According to PBE, Al3GaIn2N6 in P31c, trigonal has a unit-cell volume of 301.0 Å³ and a number of atoms in the cell of 24.

At the HSE12s level, CoNPdPt2 in P4/mmm, tetragonal (remark: doubtful: it relaxed to a cell whose proportions differ from the given one's by over 8%) shows a unit-cell volume of 67.57 Å³ and a number of formula units Z of 1.

At the r²SCAN-L level, Ge2Si2Sn in Imm2, orthorhombic shows a unit-cell volume (20 atoms) of 477.7 Å³ and a volume per atom of 23.89 Å³.

At the PET-OMat-S (machine-learned potential) level, N6TiZr5 in P4/mmm, tetragonal shows a unit-cell volume (Z = 1) of 141.5 Å³.

According to r2SCAN, B2Co2Sm in C2/c, monoclinic has a unit-cell volume (Z = 4) of 241.8 Å³ and a volume per atom of 12.09 Å³.

According to r2SCAN, delta-AlHO2 in Pmn21, orthorhombic has a unit-cell volume (8 atoms) of 56.00 Å³.

At the r2SCAN level, Li3MnNi4O8 in P-1, triclinic shows a unit-cell volume of 137.9 Å³, a number of atoms in the cell of 16 and a volume per atom of 8.620 Å³.

At the r²SCAN+rVV10 level, Cd3In in R-3m, rhombohedral shows a unit-cell volume (hexagonal axes, 12 atoms) of 269.6 Å³.

According to r2SCAN, CaAg2HfO4 in P2/c has a unit-cell volume of 245.4 Å³, a number of atoms in the cell of 16 and a volume per atom of 15.34 Å³.

According to r²SCAN+D3(BJ), PtSSe3Sn in P3m1, trigonal has a unit-cell volume of 138.6 Å³ and a number of atoms in the cell of 6.

At the SOGGA11 level, BCCuY in P4/nmm, tetragonal shows a unit-cell volume (Z = 2) of 105.3 Å³.

According to vdW-DF-cx, Y3N in R-3c has a unit-cell volume (hexagonal axes) of 545.3 Å³ and a number of formula units Z of 6.

At the PBE+rVV10L level, AlB2-type B2Nb in P6/mmm, hexagonal shows a unit-cell volume of 27.70 Å³ and a number of atoms in the cell of 3.

At the r2SCAN level, As2Ba2Sr in P-3m1, trigonal shows a unit-cell volume of 183.0 Å³ and a number of atoms in the cell of 5.

At the PBEsol level, hexagonal close-packed Y shows a unit-cell volume (2 atoms) of 62.55 Å³ and a volume per atom of 31.27 Å³.

According to r2SCAN, Sc5Rh in C2/m has a unit-cell volume of 265.6 Å³, a number of formula units Z of 2 and a volume per atom of 22.13 Å³.

According to r²SCAN+rVV10, YAcSe3 in Cmcm has a unit-cell volume of 573.2 Å³, a number of atoms in the cell of 20 and a volume per atom of 28.66 Å³.

At the r2SCAN level, In2NP in P3m1, trigonal shows a unit-cell volume of 81.56 Å³, a number of formula units Z of 1 and a volume per atom of 20.39 Å³.

At the PBEsol level, O6ReSr2Zn in Fm-3m, cubic shows a unit-cell volume of 494.9 Å³, a number of formula units Z of 4 and a volume per atom of 12.37 Å³.

At the MACE-MPA-0 (machine-learned potential) level, delta-Al3Pd2 shows a unit-cell volume of 80.91 Å³, a number of formula units Z of 1 and a volume per atom of 16.18 Å³.

At the PET-OMAD-S (machine-learned potential) level, AlB2-type B2Zr in P6/mmm, hexagonal shows a unit-cell volume of 30.23 Å³, a number of atoms in the cell of 3 and a volume per atom of 10.08 Å³.

At the PBE+U level, AgCr2O8Re in I-4, tetragonal shows a unit-cell volume (Z = 2) of 301.0 Å³ and a volume per atom of 12.54 Å³.

According to PBEsol, baryte-type CsMnO4 has a unit-cell volume of 451.5 Å³ and a number of atoms in the cell of 24.

At the EAM (force field) level, Mg2AuAg in Fm-3m shows a unit-cell volume of 309.9 Å³ and a number of atoms in the cell of 16.